Computed values

r²SCAN+rVV10 gives BaPdAs (space group P63/mmc) a Ba-5d N(EF) per eV per Ba atom of 0.25, a Pd-4d N(EF) per eV per Pd atom of 0.52, an As-4s N(EF) per eV per As atom of 0.020 and an As-4p N(EF) per eV per As atom of 0.94.
r²SCAN predicts that CaScMgIn (space group F-43m) has a Ca-3d N(EF) per eV per Ca atom of 0.57, a Sc-3d N(EF) per eV per Sc atom of 1.03, an In-5s N(EF) per eV per In atom of 0.004 and an In-5p N(EF) per eV per In atom of 0.073.